First-principles data

orthorhombic NaCaSb [Pnma, no. 62] | r2SCAN | unit cell volume (Z = 4): 378.5 Å³
orthorhombic Hf4TiAl3 [Fmmm, no. 69] | PBEsol | unit cell volume: 591.6 Å³ | number of formula units Z: 4
tetragonal Ag2HgSiSe4 [I-42m, no. 121] | r2SCAN+rVV10 | unit cell volume (16 atoms): 407.0 Å³
orthorhombic BaSr2O3 [Immm, no. 71] | rigid-ion Morse (force field) | cell volume V: 219.1 Å³ | number of formula units Z: 2 | volume per atom: 18.26 Å³
CoPd3 [Pm-3m] | r2SCAN | unit-cell volume (4 atoms): 56.96 Å³
CrH3TeO6 [R3] | r2SCAN | unit cell volume (hexagonal axes): 294.4 Å³ | number of atoms in the cell: 33 | volume per atom: 8.920 Å³
orthorhombic CuInNO [Pmc21, no. 26] | PBEsol | unit cell volume: 106.4 Å³ | number of atoms in the cell: 8
monoclinic Na2ZnSn5 [Cc, no. 9] | r2SCAN | conventional cell volume: 906.6 Å³ | number of atoms in the cell: 32
orthorhombic W2MoVO8 [Cmmm, no. 65] | PET-OMat-S (machine-learned potential) (remark: doubtful: it relaxed to a cell whose proportions differ from the given one's by over 8%) | unit cell volume: 286.2 Å³ | number of atoms in the cell: 24
cubic K2RuZnC6N6 [Fm-3m, no. 225] | PBEsol | unit cell volume: 1171 Å³ | number of atoms in the cell: 64 | volume per atom: 18.30 Å³
monoclinic Pb4CdTe2Se3 [Cm, no. 8] | PET-MAD-S 1.6 (machine-learned potential) | cell volume: 621.0 Å³ | number of formula units Z: 2 | volume per atom: 31.05 Å³
orthorhombic CaAcSi2 [Pmmn, no. 59] | r2SCAN | volume of the conventional unit cell (Z = 2): 211.5 Å³
orthorhombic CaAuZn2Sn [Fmm2, no. 42] | HISS+SOC | cell volume (Z = 4): 430.0 Å³ | volume per atom: 21.50 Å³
LiInPI [R3m] | PET-OMat-S (machine-learned potential) | unit-cell volume (hexagonal axes): 319.4 Å³ | number of atoms in the cell: 12 | volume per atom: 26.62 Å³
monoclinic PaOCl3 [C2/m, no. 12] | r2SCAN+rVV10 | unit cell volume (20 atoms): 508.6 Å³ | volume per atom: 25.43 Å³
YTa(PO4)2(SO4) [Cc] | r2SCAN | cell volume (Z = 4): 1049 Å³ | volume per atom: 15.43 Å³